DFT results

At the DFT-HSE06 level, monoclinic Bi1 Se2 [#12] shows a computed band gap E_g of 1.24 eV.